At the HSE level, Ba<sub>2</sub>SeH<sub>2</sub> in P-3m1 shows a unit cell volume of 136.5 Å³ and a number of atoms in the cell of 5.

According to GGA-PBE, cadmium diphosphide in Pna2<sub>1</sub> has a unit cell volume of 286.3 Å³ and a number of formula units Z of 4.

At the r²SCAN level, Sr<sub>3</sub>SnTe<sub>4</sub> in Pmm2 shows a unit cell volume (8 atoms) of 295.6 Å³.

At the GGA-PBEsol level, ThRhIn in P-62m shows a unit cell volume of 197.3 Å³ and a number of formula units Z of 3.